r²SCAN+rVV10 predicts that Im-3m Mo(110) on Pn-3m Cu2O(110) has a shortest distance across the interface of 1.99 angstrom.
r²SCAN+U gives a MnGeO4(1 0 0) slab [I41md, no. 109] a surface ionization potential (IP) of 7.5 eV.
r²SCAN+D3(BJ)+SOC predicts that a two-dimensional (2D) nanosheet of TiHfTaSe6 [Cm, no. 8] (N = 2 layers) has a theoretical band gap of 0.0 eV.
DFT (r2SCAN) gives Hg2AsP2Cl [C2/c, no. 15] a Cl 3p electron count per atom (filled states) of 5.7 and a normalized first moment of the occupied Cl 3p projected density of states about the VBM of -2.06 eV.